DFT-r2SCAN predicts that Be<sub>6</sub>Ge<sub>2</sub>O<sub>12</sub>Si (P-1, No. 2) has a net magnetic moment of 0.00 μB/formula unit.

DFT-r2SCAN gives Li<sub>5</sub>NbO<sub>4</sub> (Pnma, No. 62) a net magnetic moment of 0.00 μB/formula unit.

DFT-r2SCAN predicts that Nb6GeAs (Pm-3) has a net magnetic moment of 0.00 μB/formula unit.

DFT-r2SCAN predicts that AgPd<sub>8</sub>V<sub>2</sub> (C2/m, No. 12) has a net magnetic moment of 3.64 μB/formula unit.